Calculated properties

When GaO in Immm is calculated with r²SCAN, the highest phonon frequency is 661 cm-1, the highest longitudinal phonon frequency at gamma is 616 cm-1, the mean phonon frequency is 326 cm-1, the Debye temperature of the mean phonon frequency is 625 K, the widest phonon gap is 0 cm-1 and the zero point energy is 60.5 meV/atom.